DFT results

| crystal | space group | case | functional | remark | optical absorption edge taken at α = 1 μm⁻¹ [eV] |
|---|---|---|---|---|---|
| Ba2Si5N8 | Pmn21 | gap: HSE06, wavelength: 589, thickness: 500 | r2SCAN with independent particles and HSE06's gap, where absorption reaches 1 per μm | 0.37 eV above the gap | 4.49 |